Simulation summary

BaMg2N2 in No. 164 | r²SCAN+rVV10 | net magnetic moment 0.00 μB per formula unit